Formula & Symmetry & Case & Functional & Remark & Result \\
\hline
ZnTiGa2 & P4/mmm & on the lattice of MgTiGa2 & DFT (PBEsol) & without LO-TO splitting & highest zone-center phonon frequency 237 cm⁻¹ \\
Na5OsO6 & C2/m & - & r2SCAN shifted to the HSE06 gap & - & onset of direct absorption at 10 per μm 1.50 eV; efficiency of an ideal solar cell 0.5 μm thick by direct absorption 23.4 % \\
Ga in place of Si at the interface of SiO2 on Si(111), abrupt model & - & 1.95×10¹⁴ per cm² & HSE06 hybrid DFT & a nearly equal site gives another shift; includes band bending; an idealized interface; this method failed its lab check & potential step from the dopant (rise of SiO2's bands against Si's) 0.14 eV \\
C11H12O5 & P-1 & - & HSE06 hybrid DFT & - & calculated least direct gap 5.36 eV; calculated band gap with spin-orbit coupling 5.35 eV \\
L12 Ni$_{3}$Fe & Pm$\bar{3}$m & -2% uniaxial deformation along [110] & DFT (PBEsol) & without LO-TO splitting & highest zone-center phonon frequency 303 cm⁻¹ \\
HfZn & P4/nmm & - & HISS & - & lowest optical phonon at the zone centre (negative if imaginary) 109.8 cm⁻¹ \\
Cu$_{6}$MgOF$_{11}$ & P1 & - & r2SCAN meta-GGA & - & nearest neighbours (Cu–O) 1.81 Å; nearest neighbours (Cu–F) 1.89 Å; nearest neighbours (Mg–F) 1.92 Å \\
K$_{4}$In$_{2}$S$_{5}$ & P$\bar{1}$ & - & r2SCAN+rVV10 & - & mean Bader charge (K) 0.82 e; mean Bader charge (In) 1.28 e; mean Bader charge (S) -1.17 e \\